Simulation summary

| Formula | Space group | System | Method | Remark | Result |
|---|---|---|---|---|---|
| YPtAs | P6_3/mmc | free carriers (electrons) | r2SCAN + spin-orbit coupling | The undoped crystal's own electrons and holes change the coefficient by 10 μV/K or more up to 10²¹ per cm³ at 300 K, up to 10²¹ at 600 K and up to 10²¹ at 900 K, and the second set's often at heavier doping and lower temperature too. Those values hang on the overlap, and on giving electrons and holes the same relaxation time. r2SCAN can close a real gap | thermopower at room temperature for a doping level of 1e+21 cm⁻³ -4 μV/K |
| Na3BeAlSi2O8 | P2_12_12 | free carriers (electrons) | r2SCAN + spin-orbit coupling | - | thermopower at room temperature for a doping level of 1e+18 cm⁻³ -403 μV/K; thermopower at room temperature for a doping level of 1e+19 cm⁻³ -213 μV/K; thermopower at room temperature for a doping level of 1e+20 cm⁻³ -68 μV/K |
| Ba3Ti3O6(BO3)2 | P-62m | free carriers (electrons) | HSE06 + spin-orbit coupling | - | thermopower at room temperature for a doping level of 1e+18 cm⁻³ -542 μV/K; thermopower at room temperature for a doping level of 1e+19 cm⁻³ -347 μV/K; thermopower at room temperature for a doping level of 1e+20 cm⁻³ -169 μV/K; thermopower at room temperature for a doping level of 1e+21 cm⁻³ -40 μV/K |
| PON | Cc | electrons | HSE06 + spin-orbit coupling | - | thermopower at room temperature for a doping level of 1e+18 cm⁻³ -501 μV/K; thermopower at room temperature for a doping level of 1e+19 cm⁻³ -306 μV/K; thermopower at room temperature for a doping level of 1e+20 cm⁻³ -130 μV/K; thermopower at room temperature for a doping level of 1e+21 cm⁻³ -37 μV/K |
| TlI-type thallous bromide | - | holes | HSE06 + spin-orbit coupling | - | thermopower at room temperature for a doping level of 1e+18 cm⁻³ 448 μV/K; thermopower at room temperature for a doping level of 1e+19 cm⁻³ 255 μV/K; thermopower at room temperature for a doping level of 1e+20 cm⁻³ 94 μV/K; thermopower at room temperature for a doping level of 1e+21 cm⁻³ 40 μV/K |
| MgScRhO4 | Imma | free carriers (electrons) | HSE06 + spin-orbit coupling | - | thermopower at room temperature for a doping level of 1e+18 cm⁻³ -437 μV/K; thermopower at room temperature for a doping level of 1e+19 cm⁻³ -244 μV/K; thermopower at room temperature for a doping level of 1e+20 cm⁻³ -91 μV/K; thermopower at room temperature for a doping level of 1e+21 cm⁻³ -60 μV/K |
| Cu3PO4 | I-42m | holes | r2SCAN + spin-orbit coupling | The undoped crystal's own electrons and holes change the coefficient by 10 μV/K or more up to 10²¹ per cm³ at 300 K, up to 10²¹ at 600 K and up to 10²¹ at 900 K, and the second set's often at heavier doping and lower temperature too. Those values, of which some even have their sign reversed, hang on the overlap, and on giving electrons and holes the same relaxation time. r2SCAN can close a real gap. HSE06 gives these bands a gap of 1.26 eV | thermopower at room temperature for a doping level of 1e+18 cm⁻³ 0 μV/K; thermopower at room temperature for a doping level of 1e+19 cm⁻³ 1 μV/K; thermopower at room temperature for a doping level of 1e+20 cm⁻³ 9 μV/K; thermopower at room temperature for a doping level of 1e+21 cm⁻³ 46 μV/K |
| SrZrGeO5 | C2/c | holes | HSE06 + spin-orbit coupling | - | thermopower at room temperature for a doping level of 1e+18 cm⁻³ 694 μV/K; thermopower at room temperature for a doping level of 1e+19 cm⁻³ 496 μV/K; thermopower at room temperature for a doping level of 1e+20 cm⁻³ 299 μV/K; thermopower at room temperature for a doping level of 1e+21 cm⁻³ 104 μV/K |
| HgBeS2 | Pna2_1 | free carriers (electrons) | HSE06 + spin-orbit coupling | - | thermopower at room temperature for a doping level of 1e+18 cm⁻³ -322 μV/K; thermopower at room temperature for a doping level of 1e+19 cm⁻³ -143 μV/K; thermopower at room temperature for a doping level of 1e+20 cm⁻³ -40 μV/K |
| sulphotsumoite (Bi3Te2S) | - | free carriers (electrons) | r2SCAN + spin-orbit coupling | The undoped crystal's own electrons and holes change the coefficient by 10 μV/K or more up to 10²⁰ per cm³ at 300 K, up to 10²⁰ at 600 K and up to 10²¹ at 900 K, and the second set's often at heavier doping and lower temperature too. Those values, of which some even have their sign reversed, hang on the gap, and on giving electrons and holes the same relaxation time. r2SCAN usually makes a gap too narrow. HSE06 gives these bands a gap of 0.04 eV | thermopower at room temperature for a doping level of 1e+18 cm⁻³ 80 μV/K; thermopower at room temperature for a doping level of 1e+20 cm⁻³ -142 μV/K |
| Ba2GeP2 | P2_1/c | holes | r2SCAN + spin-orbit coupling | The undoped crystal's own electrons and holes change the coefficient by 10 μV/K or more up to 10¹⁸ per cm³ at 600 K and up to 10¹⁹ at 900 K, and the second set's often at heavier doping and lower temperature too. Those values, of which some even have their sign reversed, hang on the gap, and on giving electrons and holes the same relaxation time. r2SCAN usually makes a gap too narrow. HSE06 gives these bands a gap of 0.94 eV | thermopower at room temperature for a doping level of 1e+18 cm⁻³ 532 μV/K; thermopower at room temperature for a doping level of 1e+19 cm⁻³ 338 μV/K; thermopower at room temperature for a doping level of 1e+20 cm⁻³ 169 μV/K; thermopower at room temperature for a doping level of 1e+21 cm⁻³ 66 μV/K |
| Cr2ZrO8 | P-3m1 | free carriers (electrons) | r2SCAN + spin-orbit coupling | - | thermopower at room temperature for a doping level of 1e+18 cm⁻³ -612 μV/K; thermopower at room temperature for a doping level of 1e+19 cm⁻³ -416 μV/K; thermopower at room temperature for a doping level of 1e+20 cm⁻³ -230 μV/K; thermopower at room temperature for a doping level of 1e+21 cm⁻³ -83 μV/K |
| Er2MgGe2 | P4/mbm | holes | r2SCAN + spin-orbit coupling | The undoped crystal's own electrons and holes change the coefficient by 10 μV/K or more up to 10²¹ per cm³ at 300 K, up to 10²¹ at 600 K and up to 10²¹ at 900 K, and the second set's often at heavier doping and lower temperature too. Those values hang on the overlap, and on giving electrons and holes the same relaxation time. r2SCAN can close a real gap. In the DFT code and without spin-orbit coupling, HSE06 gives these bands no gap | thermopower at room temperature for a doping level of 1e+18 cm⁻³ 2 μV/K; thermopower at room temperature for a doping level of 1e+19 cm⁻³ 2 μV/K; thermopower at room temperature for a doping level of 1e+20 cm⁻³ 2 μV/K; thermopower at room temperature for a doping level of 1e+21 cm⁻³ 2 μV/K |
| BiGeTe3 | C2/m | holes | HSE06 + spin-orbit coupling | - | thermopower at room temperature for a doping level of 1e+18 cm⁻³ 0 μV/K; thermopower at room temperature for a doping level of 1e+19 cm⁻³ 36 μV/K; thermopower at room temperature for a doping level of 1e+20 cm⁻³ 123 μV/K; thermopower at room temperature for a doping level of 1e+21 cm⁻³ 30 μV/K |
| AgCSO3F3 (AgOTf) | R-3 | free carriers (electrons) | HSE06 + spin-orbit coupling | - | thermopower at room temperature for a doping level of 1e+18 cm⁻³ -546 μV/K; thermopower at room temperature for a doping level of 1e+19 cm⁻³ -347 μV/K; thermopower at room temperature for a doping level of 1e+20 cm⁻³ -152 μV/K; thermopower at room temperature for a doping level of 1e+21 cm⁻³ -24 μV/K |
| BaCuSeF | P4/nmm | free carriers (electrons) | r2SCAN + spin-orbit coupling | - | thermopower at room temperature for a doping level of 1e+18 cm⁻³ -408 μV/K; thermopower at room temperature for a doping level of 1e+19 cm⁻³ -216 μV/K; thermopower at room temperature for a doping level of 1e+20 cm⁻³ -70 μV/K |